DFT results

- orthorhombic MoMnO₄ in Cmmm: DFT-PBEsol unit cell volume (12 atoms) 119.6 Å³, volume per atom 9.970 Å³
- monoclinic Zr₂WN₃ in C2/m: DFT-PBEsol volume of the conventional unit cell 133.1 Å³, number of atoms in the cell 12
- orthorhombic LaYAuGe in Amm2: optB86b-vdW unit cell volume 203.6 Å³, number of formula units Z 2, volume per atom 25.45 Å³
- tetragonal Mg₄TaAg₅ in P4/mmm: DFT (LDA) volume of the conventional unit cell (Z = 1) 167.4 Å³
- orthorhombic ThCu₃ in Cmcm: DFT-r2SCAN cell volume (16 atoms) 271.0 Å³, volume per atom 16.94 Å³
- SrZrO3 in P63/mmc: DFT-r2SCAN unit-cell volume (Z = 6) 444.5 Å³, volume per atom 14.82 Å³
- triclinic C₂₀H₁₄O₂ in P-1: r2SCAN+rVV10 volume of the unit cell (Z = 1) 332.3 Å³
- orthorhombic Sr₆ZnAl in Cmmm: DFT-PBEsol unit cell volume (16 atoms) 641.7 Å³, volume per atom 40.11 Å³